When CaY2Ga6 [P6/mmm] is calculated with r²SCAN, the energy above hull is 16 meV/atom, the cohesive energy is 3.74 eV/atom, the states at Fermi level is 0.37 per eV per atom, the unenhanced Sommerfeld coefficient is 7.83 mJ/(mol K²) and the density is 5.49 g/cm³. When BaAuInGe2 [I4mm] is calculated with r²SCAN, the energy above hull is 57 meV/atom, the cohesive energy is 3.61 eV/atom, the states at Fermi level is 0.32 per eV per atom, the unenhanced Sommerfeld coefficient is 3.75 mJ/(mol K²), the density is 8.00 g/cm³ and the formation energy with spin-orbit coupling is -0.503 eV/atom. We ran r²SCAN on Zr6FePd2 [P-62m] and found that its energy above hull is 100 meV/atom, its cohesive energy is 5.48 eV/atom, its states at Fermi level is 1.02 per eV per atom, its unenhanced Sommerfeld coefficient is 21.69 mJ/(mol K²) and its density is 7.69 g/cm³. We ran r²SCAN on Ba2Fe2Si2C [C2/m] and found that its energy above hull is 158 meV/atom, its cohesive energy is 4.51 eV/atom, its states at Fermi level is 0.51 per eV per atom, its unenhanced Sommerfeld coefficient is 8.47 mJ/(mol K²) and its density is 4.98 g/cm³. When Sc3MgCu4 [R-3m] is calculated with r²SCAN, the energy above hull is 8 meV/atom, the cohesive energy is 3.90 eV/atom, the states at Fermi level is 0.53 per eV per atom, the unenhanced Sommerfeld coefficient is 9.92 mJ/(mol K²) and the density is 5.19 g/cm³. We ran r²SCAN on Hf3CuAu2Al3 [P-62m] and found that its energy above hull is 12 meV/atom, its cohesive energy is 5.06 eV/atom, its states at Fermi level is 0.33 per eV per atom, its unenhanced Sommerfeld coefficient is 7.02 mJ/(mol K²), its density is 11.32 g/cm³ and its formation energy with spin-orbit coupling is -0.587 eV/atom. When Ni9Pt2Cu [P4/mmm] is calculated with r²SCAN, the energy above hull is 29 meV/atom, the cohesive energy is 4.80 eV/atom, the states at Fermi level is 1.10 per eV per atom, the unenhanced Sommerfeld coefficient is 31.0 mJ/(mol K²), the density is 11.82 g/cm³ and the formation energy with spin-orbit coupling is -0.038 eV/atom. We ran r²SCAN on LaAg8In3 [P3m1] and found that its energy above hull is 91 meV/atom, its cohesive energy is 2.95 eV/atom, its states at Fermi level is 0.27 per eV per atom, its unenhanced Sommerfeld coefficient is 7.7 mJ/(mol K²) and its density is 9.02 g/cm³.